K3FeTe2O9 (P-3m1, No. 164) / r2SCAN+U / product of resistivity and electron mean free path along the least favourable axis 466 ×10⁻¹⁶ Ω m²
Ca2PdBi2 (C2/m, No. 12) / r2SCAN+rVV10 / product of resistivity and electron mean free path along the least favourable axis 66.5 ×10⁻¹⁶ Ω m²
HfZr2Co2 (P4/mbm) / r²SCAN / product of resistivity and electron mean free path along the least favourable axis 23.9 ×10⁻¹⁶ Ω m²
Ga3Bi (P63/mmc) / r²SCAN / product of resistivity and electron mean free path along the least favourable axis 12.3 ×10⁻¹⁶ Ω m²
Ho3Cu4Sn4 (C2/m) / r²SCAN / product of resistivity and electron mean free path along the least favourable axis 49.1 ×10⁻¹⁶ Ω m²
Cs3Ag2CaCl9 (P-3m1, No. 164) / r2SCAN+rVV10 / product of resistivity and electron mean free path along the least favourable axis 218 ×10⁻¹⁶ Ω m²
Ni3Rh2Pt3 (Immm, No. 71) / r²SCAN / product of resistivity and electron mean free path along the least favourable axis 9.39 ×10⁻¹⁶ Ω m² / transport spin polarisation -5 %
ordered In0.25Ga0.75 (P63/mmc, No. 194) / r²SCAN / product of resistivity and electron mean free path along the least favourable axis 8.04 ×10⁻¹⁶ Ω m²
Cs7Au4At (Cm) / r²SCAN / product of resistivity and electron mean free path along the least favourable axis 223 ×10⁻¹⁶ Ω m²
Zr3GeB (Cmcm) / r²SCAN / product of resistivity and electron mean free path along the least favourable axis 30.8 ×10⁻¹⁶ Ω m²
Y3Ag4Sn4 (Immm) / r²SCAN / product of resistivity and electron mean free path along the least favourable axis 65.7 ×10⁻¹⁶ Ω m²
Fe6CoPd12 (R-3, No. 148) / r²SCAN / product of resistivity and electron mean free path along the least favourable axis 14.0 ×10⁻¹⁶ Ω m² / transport spin polarisation 83 %